First-principles data

## Nb6MoRu3 (P21/m)
r²SCAN results
cell volume V: 326.4 Å³
number of formula units Z: 2

## GaYN2 (R3m)
MS2 results
cell volume V (hexagonal axes, 12 atoms): 176.3 Å³

## HgSnAsSb (I212121, orthorhombic)
GGA-PBEsol results
remark: doubtful: two programs disagree under PBEsol
cell volume V: 498.3 Å³
number of formula units Z: 4
volume per atom: 31.15 Å³

## Rb2SbBr5 (I4mm)
r2SCAN+rVV10 results
cell volume V (16 atoms): 583.7 Å³

## Mg2Cd2SSe2Te (Amm2, orthorhombic)
PET-OMat-S (machine-learned potential) results
cell volume V: 464.5 Å³
number of atoms in the cell: 16

## Sc5TaRu6 (Cmmm)
r²SCAN results
cell volume V: 387.1 Å³
number of atoms in the cell: 24
volume per atom: 16.13 Å³

## W2MoO9 (P-3m1)
optB88-vdW results
cell volume V (Z = 1): 168.6 Å³

## Li2CrO4 (Cmcm, orthorhombic)
r²SCAN results
cell volume V (28 atoms): 298.5 Å³

## Co4CuNiAl2 (Cmmm, orthorhombic)
MACE-MPA-0 (machine-learned potential) results
cell volume V: 184.1 Å³
number of atoms in the cell: 16

## Ti4Rh3Au5 (C2/m)
GGA-PBEsol results
cell volume V: 371.6 Å³
number of formula units Z: 2

## TiNiCuAl (F-43m, cubic)
EAM (force field) results
cell volume V: 226.6 Å³
number of atoms in the cell: 16

## ScAl2P3 (P-6m2)
GGA-PBEsol results
cell volume V: 100.2 Å³
number of formula units Z: 1
volume per atom: 16.71 Å³